{"compound": "CoNiIn6", "space_group": "Pmn2_1", "method": "r²SCAN", "average distance between Ni and its 9 nearest neighbours [Å]": 2.703}
{"compound": "Co55Fe35B10 metallic glass", "method": "r²SCAN", "remark": "a learned potential made the glass", "material density [g/cm3]": 8.15}
{"compound": "CH4P2S", "space_group": "P2_12_12", "system": "P = 0.5 GPa", "method": "HSE06+D3", "theoretical Eg [eV]": 2.07}
{"compound": "Ca2MnBr6", "space_group": "C2/m", "method": "optPBE-vdW", "remark": "doubtful", "CBM effective mass [m_e]": 2.23}